| Compound | Symmetry | Functional | Remark | Calculated least direct gap [eV] |
|---|---|---|---|---|
| monoclinic SrNdCrRuO6 | P2_1, #4 | hybrid DFT (HSE06) | 4f levels left out | 2.02 |